When BNOSr in P21/c, monoclinic (T/K = 600) is calculated with r2SCAN meta-GGA, the lattice thermal conductivity κL of an individual 100 nm crystallite along the a axis is 1.2 W/m·K, the b-axis κph within one 100 nm crystallite is 1.6 W/m·K and the c-axis lattice thermal conductivity of a single 100 nm grain is 0.94 W/m·K.
We ran HSE06 hybrid DFT on CMgNa3O7P in P21/m, monoclinic and found that its calculated band gap is 6.52 eV.
When Cu2NbTi3 in P4/mmm, tetragonal (cell parameters taken from Ti3NbPd2) is calculated with DFT (PBEsol), the density of states within about 0.2 eV of the Fermi energy is 1.382 states/eV per atom, the spin polarization near EF is 5.09 %, the highest spin magnetic moment among all atomic sites is 0.564 Bohr magnetons, the direction-averaged ωp is 4.188 eV, the Drude plasma frequency for light polarized in the basal plane is 4.472 eV and the ωp ∥ c is 3.552 eV.
When Cd2Hg2SeTe3 in Cm, monoclinic is calculated with DFT (PBEsol), the cell volume per atom is 33.0 Å³/atom.
When positive charge carriers (holes) in Sn3SrTe4 in P4/mmm, tetragonal is calculated with HSE06 + SOC, the Seebeck coefficient at 900 K and a carrier concentration of 1e+18 cm⁻³ is 144 μV K⁻¹, the Seebeck coefficient at 900 K and a carrier concentration of 1e+19 cm⁻³ is 306 μV K⁻¹, the Seebeck coefficient at 900 K and a carrier concentration of 1e+20 cm⁻³ is 181 μV K⁻¹ and the Seebeck coefficient at 900 K and a carrier concentration of 1e+21 cm⁻³ is 78 μV K⁻¹.
When CsS4Sb2 in P-1, triclinic is calculated with r2SCAN+rVV10 (remark: without LO-TO splitting), the maximum zone-center phonon frequency (no LO-TO splitting) is 477 cm-1.
We ran r2SCAN+U+rVV10 on Br6Li2NaV in R3, rhombohedral and found that its dNN(V–Br) is 2.56 Å, its dNN(Li–Br) is 2.63 Å and its dNN(Na–Br) is 2.83 Å.
When holes in Mg6Bi2PN in Fm-3m is calculated with r2SCAN + SOC (remark: The undoped crystal's own electrons and holes change the coefficient by 10 μV/K or more up to 10¹⁸ per cm³ at 600 K and up to 10¹⁹ at 900 K, and the second set's often at heavier doping and lower temperature too. Those values hang on the gap, and on giving electrons and holes the same relaxation time. r2SCAN usually makes a gap too narrow. HSE06 gives these bands a gap of 0.61 eV), the peak relaxation-time-normalized power factor at 300 K with S at least 100 μV K⁻¹ in absolute value is 4.5 ×10¹⁰ W/(m K² s) and the peak relaxation-time-normalized power factor at 600 K with S at least 100 μV K⁻¹ in absolute value is 12 ×10¹⁰ W/(m K² s).
When CaO7Pr2Sc2 in Cmc21, orthorhombic is calculated with r2SCAN+rVV10, the ΔEf is -3.68 eV atom⁻¹.
We ran r2SCAN meta-GGA on K3Mo2NaO8 in C2/c, monoclinic and found that its K phonon band center is 118 cm-1, its Na phonon band center is 189 cm-1, its Mo phonon band center is 289 cm-1 and its O phonon band center is 404 cm-1.
When AlCuF7Na2 in Imma, orthorhombic is calculated with r2SCAN+U, the maximum spin moment within an atomic sphere is 0.82 Bohr magnetons, the avg. spin splitting (VBM − 1 eV to VBM) is 0.004 eV, the splitting between spin-up and spin-down bands averaged over the bottom 1 eV of empty states is 0.012 eV and the E(best non-AM order) − E(best AM order) is 0.0 meV per magnetic atom.
When Ge2O8TaY in I-4m2, tetragonal is calculated with r2SCAN meta-GGA, the Ta 5d orbital occupancy per atom is 2.3, the Ta 5d-band center vs. VBM (occupied states) is -3.65 eV, the O 2p orbital occupancy per atom is 5.0 and the O 2p-band center vs. VBM (occupied states) is -2.18 eV.
When conduction electrons in Ag2AsCuS4 in I-4, tetragonal is calculated with HSE06 + SOC, the maximum PF/τ at 300 K is 5.5 ×10¹⁰ W/(m K² s), the maximum PF/τ at 600 K is 16 ×10¹⁰ W/(m K² s) and the maximum PF/τ at 900 K is 27 ×10¹⁰ W/(m K² s).
When the (100) facet of antiperovskite Ca3OPb in Pm-3m, cubic (terminated by half a plane of Ca2O over CaPb, from the bulk band edges) is calculated with HSE06 hybrid DFT (remark: The ionisation energy lies outside the usual range, so it may be wrong), the surface ionization energy is 1.69 eV.
When Fe7Mn in Im-3m, cubic is calculated with MEAM (force field), the softest optical mode frequency at q = 0 (negative if unstable) is 110.6 cm-1.
We ran r2SCAN meta-GGA on CeLiSe4U2 in P2/m, monoclinic and found that its Fermi-level DOS including spin-orbit effects is 0.49 per eV per atom.